compound  symmetry  system  functional  remark  result  experiment
C5H8N2S  Cmcm  -  r2SCAN+rVV10  -  electrons per atom (filled shells, C 2p) 2.8; band centre from the valence band top (filled shells, C 2p) -6.27 eV; electrons per atom (filled shells, H 1s) 0.6; band centre from the valence band top (filled shells, H 1s) -6.62 eV; electrons per atom (filled shells, N 2p) 3.0; band centre from the valence band top (filled shells, N 2p) -6.63 eV  -
Br₆PbPt  C2/c  -  HSE06  -  calculated band gap 2.53 eV  -
Cu₁₀ScY  Pmmm  -  r2SCAN  -  shear modulus 51.1 GPa; Young's modulus 135 GPa; Poisson ratio 0.32; density 7.55 g/cm³; hydrostatic bulk modulus 128 GPa; universal anisotropy index 0.05  -
a-Si₀.₈₇Mg₀.₁₃O₀.₆₀₉N₀.₈₄₁  -  -  r2SCAN+rVV10  a learned potential made the glass  density 2.80 g/cm³  -
CaCl₈HfLi₂  P1̄  -  HSE06  -  calculated least direct gap 5.06 eV; calculated band gap with spin-orbit coupling 4.92 eV; calculated least direct gap with spin-orbit coupling 5.04 eV  -
LaZn₄  Cmcm  -  r2SCAN with the coupling to phonons  -  Sommerfeld coefficient γ in r2SCAN, with any correction for spin-orbit coupling 9.08 mJ/(mol K²)  -
Cm2GeBr2  P-3m1  -  r2SCAN+rVV10  -  distance to the next valence band of its spin 0.01 eV  -
Ag₂Ca₄Sn  R3̄m  -  r2SCAN  -  unscreened plasma energy of free electrons 3.16 eV; least unscreened plasma energy over polarisations 3.06 eV; lowest plasmon 10.51 eV; plasmonic quality −ε1/ε2 at 633 nm 0.47; sunlight absorbed by an opaque piece 41 %; daylight through a 10 nm film 35 %  -
Mg₂MnNpO₈  Cmmm  -  r2SCAN  -  energy above hull 146 meV/atom; cohesive energy 5.21 eV/atom; density 5.86 g/cm³; formation energy with spin-orbit coupling -2.431 eV/atom  -
O₃PtSr  Imma  +1% equibiaxial strain in (100)  PBEsol  -  lowest optical phonon at the zone centre (negative if imaginary) 79.01 cm⁻¹  -
SiTe  R3m  -  r2SCAN+rVV10  -  net moment 0.00 μB/atom  -
IrN₂  P2₁/c  +2.4% equibiaxial strain in (010)  HSE06  -  calculated band gap 0.95 eV  -
MoO₃-II  -  -  r2SCAN+rVV10  -  highest phonon frequency 1061 cm-1; highest longitudinal phonon frequency at gamma 1061 cm-1; mean phonon frequency 414 cm-1; Debye temperature of the mean phonon frequency 794 K; zero point energy 77.0 meV/atom  MoO3 (Pnma): Debye temperature 340 K (calorimetric, specific heat)
TlFePaO5  P-1  -  r2SCAN+U  -  energy above hull 165 meV/atom; density 7.41 g/cm³; formation energy with spin-orbit coupling -2.314 eV/atom  -
AsCuZr₄  P4/mcc  -  PBEsol  -  volume 18.9 Å³/atom  -
InGa4Al  C2/m  -  HSE06  doubtful: it includes the strain energy of another functional's geometry  energy of formation 0.09 eV/atom  -
F₈Tl₂Zn₃  C2/m  -  r2SCAN+U, scaled to measurement  -  energy of Mn²⁺'s emission from r2SCAN+U 1.99 eV  -
CaMg₂Sn₃  Cmmm  -  r2SCAN  -  mean Bader basin volume (Ca) 14.3 Å³; mean Bader basin volume (Mg) 8.7 Å³; mean Bader basin volume (Sn) 38.8 Å³  -
Co₂La₄Sn  Cc  -  r2SCAN  -  energy of formation -0.22 eV/atom  -
Br₁₀Cl₂Cs₃Ir₂Rb  Pmm2  P = 8 GPa  LDA  -  calculated band gap 0.00 eV  -
AlLaO₃  I4/mcm  -  r2SCAN with spin–orbit coupling  -  valence spin splitting 0.00 meV; valence spin splitting coefficient α 0.00 eV Å; conduction spin splitting 0.00 meV; conduction spin splitting coefficient α 0.00 eV Å  -
InLa₂Ni₉  Cmmm  -  r2SCAN  -  magnetisation 0.12 T; spin polarisation at Fermi level -43 %  -
BaCu₂Se₂  I4/mmm  -  r2SCAN shifted to the HSE06 gap  -  calculated onset above band gap 0.01 eV; onset of direct absorption at 10 per μm 2.30 eV; direct absorption at 589 nm 5.1 per μm; efficiency of an ideal solar cell 0.5 μm thick by direct absorption 32.4 %  -
RbNaTl2Si2  P4mm  -  PET-OMat-S (machine-learned potential)  -  lowest optical phonon at the zone centre (negative if imaginary) 53.75 cm⁻¹  -